Sr4Ca3Mg (P4/mmm), (101) surface, ending in Ca over Ca
functional: DFT (r2SCAN)
workfunction: 2.88 eV

RhCo<sub>2</sub> (P6<sub>3</sub>/mmc, No. 194), (10-10) surface
functional: DFT (r2SCAN)
workfunction: 4.70 eV

HfNiAs<sub>2</sub>, thin (001)-oriented layer, about 13 Å thick (on the ordered crystal's own axes)
functional: DFT (PBEsol)
workfunction: 4.72 eV

Ni<sub>3</sub>Co<sub>3</sub>C (P31m, No. 157), (10-10) surface
functional: DFT (PBEsol)
workfunction: 4.54 eV

CdBa (Cmcm, No. 63), (101) surface
functional: r2SCAN+rVV10
workfunction: 2.63 eV

Pt<sub>6</sub>Y<sub>2</sub>P (R-3m, No. 166), (0001) surface, 22.7 Å film
functional: hybrid DFT (HSE06)
workfunction: 4.67 eV

PaZr2 (P6/mmm), (10-11) surface
functional: r2SCAN+rVV10
workfunction: 3.94 eV

SrNi2Ge (P63/mmc), (10-11) surface, ending in half a plane of Ge over Ni
functional: DFT (r2SCAN)
workfunction: 3.73 eV

PtSnO<sub>4</sub> (Cmmm, No. 65), (010) surface, 9.9 Å film
functional: r2SCAN+D3(BJ)-ATM
remark: doubtful
workfunction: 6.16 eV

InAg<sub>3</sub>Mg<sub>2</sub> (P-3m1, No. 164), (11-20) surface, 4.7 Å film
functional: hybrid DFT (HSE06)
workfunction: 3.97 eV

IrB (P4/nmm), (100) surface, 8.5 Å film
functional: r2SCAN+SOC
workfunction: 5.18 eV

Cd<sub>2</sub>Sr, thin (110)-oriented layer, about 11 Å thick, with Ag for the outermost Cd
functional: WC
workfunction: 3.16 eV

Mg4YCu2 (R-3m), (10-11) surface, 8.1 Å film
functional: OFR2
workfunction: 3.63 eV

La<sub>3</sub>Si (P4<sub>2</sub>/n, No. 86), (100) surface
functional: DFT (PBEsol)
workfunction: 2.84 eV

NiB (Cmcm, No. 63), (001) surface, 10.4 Å film
functional: r2SCAN+rVV10
workfunction: 5.35 eV

ZrFe<sub>6</sub>Ge<sub>4</sub> (R-3m, No. 166), (0001) surface, 6.6 Å film
functional: DFT (LDA)
remark: not the ground state
workfunction: 4.98 eV

SnRu<sub>2</sub>La<sub>5</sub> (I4/mcm, No. 140), (110) surface, top layer Ru, then 2 La
functional: DFT (r2SCAN)
workfunction: 2.98 eV

GaCoNdH (P4/nmm, No. 129), (101) surface
functional: DFT (r2SCAN)
workfunction: 3.87 eV

AlAu<sub>4</sub>Cu<sub>5</sub> (P-1, No. 2), (001) surface
functional: DFT (r2SCAN)
workfunction: 4.67 eV

SnAlPd<sub>4</sub>Mn<sub>2</sub> (R-3m, No. 166), (01-12) surface
functional: DFT (r2SCAN)
workfunction: 3.86 eV

Ir3Si (I4/mcm), (101) surface, ending in Ir over IrSi
functional: DFT (r2SCAN)
workfunction: 5.09 eV

AlMo (Fd-3m, No. 227), (110) surface, 4.4 Å film
functional: HSEsol
workfunction: 4.63 eV

AuLi<sub>8</sub> (I4/mmm, No. 139), (310) surface
functional: DFT (r2SCAN)
workfunction: 2.89 eV

ReCeB<sub>4</sub> (Pbam, No. 55), (211) surface, top layer 4 B, then ReB<sub>2</sub>
functional: DFT (r2SCAN)
workfunction: 3.84 eV